Simulation summary

| formula | symmetry | theory | remark | result |
|---|---|---|---|---|
| La₈AuGaAl₆O₂₄ | P-1, no. 2 | r2SCANh | - | cell volume V 456.8 Å³; number of formula units Z 1 |
| Tm₅Pb₃Ge | P6₃/mcm, no. 193 | PBEsol | - | cell volume V 452.7 Å³; number of formula units Z 2 |
| KY₂CuSe₄ | Cmcm, no. 63 | PBE | - | cell volume V (Z = 4) 833.0 Å³ |
| GeV2S7 | P1 | r2SCAN+rVV10 | - | cell volume V 438.4 Å³; number of atoms in the cell 20 |
| Co₂Pt | C2/m, no. 12 | r²SCAN | - | cell volume V (24 atoms) 301.4 Å³ |
| InGaAlP₃ | P3m1, no. 156 | GFN1-xTB (tight binding) | - | cell volume V (Z = 1) 138.6 Å³ |
| Al₃InO₄ | Amm2, no. 38 | r²SCAN | - | cell volume V 223.7 Å³; number of atoms in the cell 16 |
| PbSiO4 | I-4 | LDA | doubtful: it relaxed to a cell whose proportions differ from the given one's by over 8% | cell volume V 205.1 Å³; number of atoms in the cell 12; volume per atom 17.09 Å³ |
| GaP | R-3m, no. 166 | PBE | - | cell volume V (hexagonal axes, Z = 6) 253.5 Å³ |
| IrCoGeSi | P2₁, no. 4 | PBE | - | cell volume V 106.1 Å³; number of formula units Z 2; volume per atom 13.26 Å³ |
| Cu₃TaS₃Te | R3m, no. 160 | MACE-MPA-0 (machine-learned potential) | - | cell volume V (hexagonal axes, 24 atoms) 549.3 Å³; volume per atom 22.89 Å³ |
| Be2B2O5 | Imm2 | r²SCAN | - | cell volume V (18 atoms) 127.1 Å³ |
| Na2O6BrCl | Cm | PBE | - | cell volume V 323.0 Å³; number of atoms in the cell 20 |
| LiMo3Se3 | Pcca | r²SCAN | - | cell volume V (56 atoms) 1233 Å³ |
| BaCuSeF | P4/nmm, no. 129 | SevenNet-0 (machine-learned potential) | - | cell volume V 168.2 Å³; number of formula units Z 2 |
| CaFe₈As₂₅ | Pm-3, no. 200 | r²SCAN | - | cell volume V (Z = 1) 579.7 Å³; volume per atom 17.05 Å³ |